Computed values

We ran r2SCAN+U+rVV10 on TlCuScBr6 (C2) and found that its energy above hull (E_hull) is 49 meV atom⁻¹, its crystallographic density Dx is 4.73 g/cm^3 and its spin-orbit-corrected formation energy per atom is -1.168 eV atom⁻¹.
We ran r2SCAN on rhombohedral Ba₂Pd₃Au (R-3m) and found that its shortest Pd–Au distance is 2.84 Å and its shortest Ba–Pd distance is 3.32 Å.
When tetragonal ordered SrAg₂Ga₀.₅Al₁.₅ (P-4m2) is calculated with r2SCAN, the second-order elastic constant C11 is 99.1 GPa, the second-order elastic constant C12 is 26.9 GPa, the second-order elastic constant C13 is 56.3 GPa, the second-order elastic constant C33 is 80.3 GPa, the second-order elastic constant C44 is 27.4 GPa and the second-order elastic constant C66 is 20.0 GPa.
We ran r2SCAN on Ag7PaSe6 (R3) and found that its shortest Ag–Se distance is 2.58 Å and its shortest Pa–Se distance is 2.81 Å.
We ran r2SCAN on orthorhombic Au₈In₂Al (Immm) and found that its bare Drude plasma energy is 6.77 eV, its smallest principal value of unscreened ħω_p is 5.68 eV, its quasi-static Q_LSPR (−ε1/ε2) at 633 nm is 0.79, its fraction of incident sunlight absorbed by an opaque specimen is 26 %, its VLT (10 nm film) is 24 % and its spectral width of the hyperbolic regime is 0.00 eV.
We ran r2SCAN on orthorhombic Fe₂PtCu (Cmmm) and found that its nearest-neighbour spacing d(Fe–Fe) is 2.58 Å and its shortest Pt–Cu distance is 2.58 Å.
When tetragonal CuAgZn₂ (P4/mmm) is calculated with r2SCAN, the spectral width of the hyperbolic regime is 0.00 eV and the absorptive part ε2 of the interband dielectric function averaged from 800 to 2500 nm is 2.0.
When Zr2GeN4 (Fd-3m) is calculated with r2SCAN, the crystallographic density Dx is 5.93 g/cm^3, the energy above the convex hull of competing phases is 175 meV atom⁻¹, the cohesive energy per atom is 6.00 eV atom⁻¹ and the electronic DOS g(EF) is 0.12 per eV per atom.
When monoclinic Ca₂YCu₉ (C2/m) is calculated with rev-vdW-DF2, the electronic density of states near the Fermi level (within about 0.4 eV) is 0.509 states/eV per atom.
We ran r2SCAN+rVV10 on monoclinic ordered SiTe₀.₅S₀.₅ (P2₁) and found that its calculated band gap is 0.64 eV.
When K2VTe3 (P-1) is calculated with r2SCAN+rVV10, the principal EFG component Vzz at the V site is 4.68 ×10²¹ V/m², the η of the EFG at V is 0.67, the modulus of the vanadium nuclear quadrupole coupling e²Qq/h is 5.89 MHz and the frequency of the uppermost V NQR line is 1.20 MHz.
When monoclinic C₆H₁₀N₃O₁₁P₂Tb (C2/c) is calculated with HSE06 (remark: 4f levels left out), the calculated band gap is 4.92 eV.
When Sn (110) [I4₁/amd]/MoS₂ (0001) [P6₃/mmc] is calculated with r2SCAN+rVV10 (remark: this method failed a lab check: work of separation), the work per unit area to separate the interface into two free surfaces is 0.38 J m⁻².
When tetragonal Ba₂YCu₃O₆ (at 300 K) is calculated with r2SCAN, the phononic part of the thermal conductivity for heat flow along the crystallographic a axis is 5.3 W/mK, the κL along b is 5.3 W/mK and the lattice part of the thermal conductivity along c is 1.6 W/mK.
When an ultrathin sheet of trigonal PtSnMoS₆ (P312) (2 layers) is calculated with rVV10, the cleaving energy is 0.36 J m⁻².
When mobile electrons in monoclinic AgAlTeSe (Cc) is calculated with r2SCAN with spin–orbit coupling, the maximum S²σ/τ at 900 K for abs(S) ≥ 100 μV/K is 7.5 ×10¹⁰ W/(m K² s).